C1 Si1 Ta2 V1 (Cmcm) | DFT (r2SCAN) | volume of the unit cell: 267.8 Å³ | number of atoms in the cell: 20
Al2 Ga1 In1 O6 (Cm) | DFT-LDA | volume of the unit cell: 211.3 Å³ | number of formula units Z: 2
Be1 Cl5 La1 (P-1) | r2SCAN+rVV10 | volume of the unit cell: 353.4 Å³ | number of formula units Z: 2
TaRu5Si4 (P4/mmm) | DFT-LDA | volume of the unit cell: 126.8 Å³ | number of atoms in the cell: 10
Ag6 Cu1 (I4/mmm) | DFT (r2SCAN) | volume of the unit cell (14 atoms): 230.4 Å³
N2 O1 Ti6 (P-31m) | DFT (r2SCAN) | volume of the unit cell (9 atoms): 110.3 Å³
CdCuF4 (I4/mcm) | DFT (PBE) | volume of the unit cell (Z = 4): 309.3 Å³ | volume per atom: 12.89 Å³
Mg1 O8 S2 Sr1 (R-3) | PBEsol+D3(BJ) | volume of the unit cell (hexagonal axes): 406.6 Å³ | number of atoms in the cell: 36